DFT results

compound; symmetry; system; method; result
D019 Ni₃Sn; -; -; PBEsol + spin-orbit coupling; "a-axis plasma energy 3.2 eV; plasma energy along the c axis 5.1 eV"
trigonal Gd₂CoSiI₂; P3m1, no. 156; -; r2SCAN+rVV10; spin polarization of the current -18 %
TbMg(111) grown on Ti₂AlC(0001); -; -; r2SCAN+rVV10; "work of separation per unit area 2.84 J m-2; shortest film–substrate distance 2.87 Å; work function of TbMg minus that of Ti₂AlC -1.56 eV"
titanium aluminium carbide 312 MAX phase; -; Cu in dilute solid solution; r2SCAN; "dissolution energy of copper 0.75 eV; solution enthalpy ΔH_sol of Cu at the solid solubility limit 0.97 eV; relaxation volume of the Cu solute -0.9 Å3; ΔH_sol(saturation) − ΔH_sol(elemental reference) 0.22 eV"